Simulation summary

Task: estimate the r²SCAN result for La3Ru4P4 [Immm].
Answer: C11 224 GPa, C12 101 GPa, C13 118 GPa, C22 215 GPa, C23 81.4 GPa and C33 209 GPa

Task: estimate the HSE06 + SOC result for CdAlSbSe [R3m].
Answer: intrinsic S at T = 600 K (DOS scattering model) -804 μV K⁻¹ and intrinsic S at T = 900 K (DOS scattering model) -571 μV K⁻¹